Computed values

DFT-r2SCAN gives Hf on Ga's site in amorphous Ga2O3 (mean over sites, Fermi level at the valence band's top, against hcp Hf and α-Ga) (remark: the same calculation in HSE06 failed its lab check; a learned potential made the glass) a formation energy in charge state +1 of -5.95 eV and a formation energy in charge state -1 of 0.26 eV.

DFT-r2SCAN predicts that Cr on In's site in amorphous InGaZnO4 (mean over sites, Fermi level at the valence band's top, against bcc Cr and tetragonal In) (remark: the same calculation in HSE06 failed its lab check; a learned potential made the glass; only 2 of 6 sites gave a value) has a formation energy in charge state -1 of 1.81 eV.

DFT-r2SCAN predicts that a fluorine interstitial defect in W25O75 glass (mean over sites, Fermi level at the valence band's top, against F2 molecules) (remark: the same calculation in HSE06 failed its lab check; a learned potential made the glass) has a formation energy in charge state 0 of -0.85 eV and a formation energy in charge state -1 of -0.58 eV.

DFT-r2SCAN predicts that interstitial Pt in amorphous HfSiO4 (mean over sites, Fermi level at the valence band's top, against fcc Pt) (remark: the same calculation in HSE06 failed its lab check; a learned potential made the glass) has a formation energy in charge state +3 of -0.31 eV, a formation energy in charge state +2 of -0.57 eV, a formation energy in charge state +1 of 0.96 eV, a formation energy in charge state 0 of 2.57 eV and a formation energy in charge state -1 of 6.09 eV.